Simulation summary

compound, symmetry, system, functional, remark, result, measured
YPt₂/4H-SiC (0001) stack, -, -, r2SCAN with HSE06 band edges, this method failed its lab check, Schottky barrier to the conduction band 1.68 eV; Schottky barrier to the valence band 1.46 eV, -
antifluorite dimagnesium germanide, -, "neutral V_Ge, Ge-rich", DFT-r2SCAN, -, unrelaxed E_form 3.13 eV; change in total magnetic moment 0.0 μB, -
ordered BaGe₀.₅Si₁.₅O₅, No. 4, -, DFT-r2SCAN, -, formation energy relative to the convex hull 17 meV/atom; energy of cohesion 6.08 eV per atom; ρ 3.97 g/cc, -
schafarzikite-type MgSb₂O₄, -, "Sb_Mg, in the growth that favours it most", r2SCAN with HSE06 band edges, -, E_form at the VBM (q = +3) -3.73 eV; E_form at the VBM (q = +2) -1.65 eV; E_form at the VBM (q = +1) -0.14 eV; E_form at the VBM (q = 0) 3.06 eV; E_form at the VBM (q = -1) 5.57 eV, -
(011) PbP₇ surface, No. 14, terminated by P over Pb, DFT-r2SCAN, -, direction-averaged surface stress (tensile positive) 0.1 N/m, -
Ni2Pt2SnSi, P4mm, -, DFT-r2SCAN, -, "ε″ (interband, 3 eV) 16; ε″ (interband, 5 eV) 9.3", -
ordered Sr₀.₂₅Ca₀.₇₅Cu, No. 156, -, DFT-PBEsol, -, formation enthalpy -0.08 eV per atom, -
(001) YAuSi surface, No. 62, 11.6 Å film, DFT-HSE06, -, work function Φ 3.06 eV, -
Y₃BiO₆, No. 36, -, DFT-r2SCAN, signs depend on the cell's orientation, second-harmonic generation coefficient d33 -24.0 pm/V; second-harmonic generation coefficient d32 -6.60 pm/V; second-harmonic generation coefficient d31 -5.54 pm/V, -
corundum-type V2O3, R-3c, -, rVV10, -, second-order elastic constant C33 333 GPa; second-order elastic constant C44 126 GPa; second-order elastic constant C66 82.3 GPa, "C33 = 336 GPa (high-temperature metallic phase, 273 K), C44 = 80 GPa (trigonal, single crystal, 293 K, ultrasonic)"
Ir3Ga, Imm2, -, DFT-r2SCAN, -, average net Bader charge per Ir atom -0.29 e; average net Bader charge per Ga atom 0.87 e, -
MgO (magnesium monoxide), -, "B hopping between interstitial positions, +3 charge state", DFT-HSE06, -, 3D migration energy barrier Em 2.61 eV, -
BaPdAuSn₂, No. 129, -, DFT-r2SCAN, -, "abs. cross section per particle volume (small sphere in water, 400–700 nm) 30 μm²/μm³; abs. cross section per particle volume (small sphere in water, 700–1350 nm) 5.6 μm²/μm³", -
"Sr₃V₂O₈ (0001) with a tetragonal MoO₂ (100) overlayer, fit 2", -, -, r2SCAN+rVV10, this method failed a lab check: work of separation, work of separation 0.505 J/m^2, -
Ba2Y2Sc6Zn2In2O3, I4/mmm, -, DFT-r2SCAN, the magnetic order is undecided, net magnetization 0.11 μ_B/atom, -
Zr5Al2C3, R-3m, -, DFT-r2SCAN, -, formation enthalpy -0.81 eV per atom, -
LaNbSi, No. 139, -, DFT-r2SCAN, -, bare plasma frequency ωpl 2.77 eV; rms electron group velocity at EF 3.40 ×10⁵ m/s; ρ0λ product 24.1 ×10⁻¹⁶ Ω m²; smallest intraband plasma frequency 1.52 eV; largest principal plasma frequency 3.21 eV; ρ × λ (best axis) 18.5 ×10⁻¹⁶ Ω m², -
CrHfVO₆, No. 102, -, r2SCAN+U, -, net magnetization 0.33 μ_B/atom, -
Bi₂OS₂, No. 129, -, r2SCAN+rVV10, -, m* of holes parallel to the (001) plane 0.14 m₀; mh* (∥ c) 16 m₀, -
YPdCu4, R3m, -, DFT-PBEsol, -, Hill-averaged shear modulus GH 50.67 GPa; VRH Young's modulus 134.4 GPa; second-order elastic constant C11 205.1 GPa; second-order elastic constant C12 105.6 GPa; second-order elastic constant C13 93.55 GPa; second-order elastic constant C33 172.3 GPa, -
(0001) NaNdS₂ surface, No. 166, "terminated by half a plane of Na over S, from the bulk band edges", DFT-HSE06, 4f levels left out, surface ionization potential 4.21 eV, -
delafossite silver iron oxide, No. 166, -, r2SCAN+U, -, maximum sphere-projected spin moment 4.01 μB, -
MgRh₂IrO₆, No. 146, -, DFT-r2SCAN, -, formation enthalpy -1.27 eV per atom, -
Mn₄Co₂Po, No. 63, -, DFT-r2SCAN, -, formation enthalpy -0.17 eV per atom, -